Simulation summary

K3SeF (space group Pm-3m, No. 221); r2SCAN+rVV10; mean Bader charge (K): 0.81 e; mean Bader charge (Se): -1.55 e; mean Bader charge (F): -0.87 e
lanthanum silicide (La3Si5) (space group P-62c, No. 190); r2SCAN; elastic constant (C11): 141 GPa; elastic constant (C12): 27.7 GPa; elastic constant (C13): 53.4 GPa; elastic constant (C33): 144 GPa; elastic constant (C44): 62.0 GPa
cesium niobium chloride (CsNbCl6) (space group R-3m, No. 166); PBEsol; formation energy: -1.55 eV per atom
cesium calcium cadmium sulfide (Cs2CaCd2S4) (space group C2/m, No. 12); PBEsol; electron effective mass: 0.27 electron masses
SrGeF6 (space group R-3, No. 148), conduction-band electrons; HSE06 + SOC; Seebeck coefficient at 300 K (doping 1e+18 per cm³): -430 μV/K; Seebeck coefficient at 300 K (doping 1e+19 per cm³): -237 μV/K; Seebeck coefficient at 300 K (doping 1e+20 per cm³): -82 μV/K
perovskite LaWN3; r2SCAN; static dielectric constant: 73.5
lithium strontium manganese nitride (Li3SrMnN3) (space group R-3, No. 148); r2SCAN; electron effective mass: 3.00 electron masses
NaGdO2 (space group I41/amd); r2SCAN; isochoric specific heat at 298 K: 0.402 J/(g K)